DFT results

formula & space group & theory & energy of formation [eV/atom] & measured \\
\hline
tetragonal Na$_{2}$Fe$_{2}$O$_{5}$ & P4/nmm, #129 & DFT (r2SCAN) & -1.54 & - \\
tetragonal Rb$_{2}$HgGeTe$_{4}$ & I$\bar{4}$2m, #121 & r2SCAN+rVV10 & -0.64 & - \\
cubic Os$_{2}$BeAl & Fm$\bar{3}$m, #225 & DFT (r2SCAN) & -0.13 & - \\
KPt2ScTe6 & P-31m & r2SCAN+rVV10 & -0.72 & - \\
trigonal Gd$_{2}$TeS$_{2}$ & P$\bar{3}$m1, #164 & r2SCAN+D3 & -2.15 & - \\
orthorhombic MnTa$_{3}$Se$_{8}$ & Imm2, #44 & r2SCAN+rVV10 & -0.83 & - \\
PbSO3 & R3m & r2SCAN+rVV10 & -1.37 & PbSO3 (phase not stated): formation enthalpy -669.9 kJ/mol, or -1.389 eV/atom (298 K) \\
cubic Cs$_{2}$TlGaF$_{6}$ & Fm$\bar{3}$m, #225 & DFT-PBE & -2.59 & - \\
triclinic CrIBr$_{2}$ & P$\bar{1}$, #2 & r2SCAN+rVV10 & -0.93 & CrIBr2 (phase not stated): formation enthalpy -79 kcal/mol, or -0.856 eV/atom (298 K) \\
Li4YF7 & F-43m & DFT-PBE & -3.34 & - \\
tetragonal WCu & P4/nmm, #129 & DFT-PBEsol & 0.35 & - \\
NaBa2ReO6 & Fm-3m & DFT-PBE & -2.32 & - \\
tetragonal Pd$_{2}$TlBi & P4/nmm, #129 & DFT-PBE & -0.05 & - \\
tetragonal TiAl$_{2}$ & I4$_{1}$/amd, #141 & DFT (r2SCAN) & -0.47 & - \\
tetragonal Ba$_{4}$Nb$_{7}$O$_{15}$ & P4/mmm, #123 & DFT (r2SCAN) & -2.93 & - \\
KLa2GeCl2 & P-3m1 & r2SCAN+rVV10 & -1.81 & - \\